First-principles data

formula & space group & system & theory & remark & energy of substitution [eV] \\
\hline
2H-MoSe2 & P63/mmc & Sn substituting for Mo, 1 in 8 & GGA-PBEsol & doubtful: it includes the strain energy of another functional's geometry & 4.6 \\
O$_{11}$SrTa$_{4}$ & P6$_{3}$22, no. 182 & S-for-O substitution (site 2 of 3), 1 of 22 replaced & HSE & - & 4.1 \\